Computed values

Compound, Functional, Remark, Cahill-Watson-Pohl minimum thermal conductivity at T = 300 K [W/mK], Cahill–Pohl κ_min(T → ∞) [W/mK], Longitudinal sound velocity [km/s], Transverse sound velocity v_t [km/s]
amorphous Ge34As29Se37, r2SCAN+rVV10, a learned potential made the glass; its conductivities tend to be high, 0.37, 0.38, 2.84, 1.61